Simulation summary

KCrGeS₃ [P2₁/m] by r²SCAN → energy above the convex hull 41 meV/atom, cohesive energy 3.81 eV/atom, volumetric mass density 3.15 g/cm^3
Ba₂LiMgAu₄Zn₄ [C2/m] by PBEsol (remark: without LO-TO splitting) → highest Γ-point phonon frequency 293 cm-1
Bi₂CuSbO₆ [P2₁/c], bismuth-site tin by HSE06 → (+1/-1) defect level above the top of the valence band 1.41 eV, (+1/-1) defect level below the bottom of the conduction band 1.46 eV
GaAl₂N₃ [Cm], hydrogen at an interstitial site by r²SCAN with HSE06 band edges → (+1/-1) defect level above the top of the valence band 2.91 eV, (+1/-1) defect level below the bottom of the conduction band 1.77 eV